Compound & Space group & Functional & Result \\
\hline
monoclinic Pb$_{3}$SnS$_{2}$Te$_{2}$ & #8 & r2SCAN & conventional cell volume (16 atoms) 486.8 Å³ \\
hexagonal Lu$_{2}$FeGe$_{3}$ & #194 & PBE & conventional cell volume 451.7 Å³; number of atoms in the cell 24 \\
ZrAsS & Immm & HSE06+D3 & conventional cell volume (Z = 4) 217.7 Å³; volume per atom 18.14 Å³ \\
CdHg4STe4 & Imm2 & PBEsol & conventional cell volume 647.8 Å³; number of formula units Z 2 \\
hexagonal titanium orthosilicate & #186 & SevenNet-l3i5+D3(BJ) (machine-learned potential) & conventional cell volume (Z = 2) 250.0 Å³ \\
trigonal Fe$_{7}$Pd$_{2}$ & #164 & SevenNet-l3i5 (machine-learned potential) & conventional cell volume 114.4 Å³; number of atoms in the cell 9; volume per atom 12.71 Å³ \\
monoclinic Rb$_{3}$Bi$_{3}$Te$_{2}$SSe$_{3}$ & #8 & HSE06 & conventional cell volume (Z = 2) 814.9 Å³ \\
tetragonal Cu$_{2}$Au$_{4}$Zn & #139 & r2SCAN & conventional cell volume 228.5 Å³; number of formula units Z 2; volume per atom 16.32 Å³ \\
tetragonal Cd$_{2}$GeS$_{4}$ & #121 & r2SCAN & conventional cell volume (Z = 2) 355.6 Å³ \\
cubic LiInSi & #216 & MS2 & conventional cell volume (12 atoms) 240.3 Å³; volume per atom 20.02 Å³ \\
rhombohedral Fe$_{5}$Ni & #166 & MEAM (force field) & conventional cell volume (hexagonal axes) 244.4 Å³; number of atoms in the cell 18 \\
orthorhombic GdCoSn & #62 & PBE+U & conventional cell volume 247.2 Å³; number of atoms in the cell 12 \\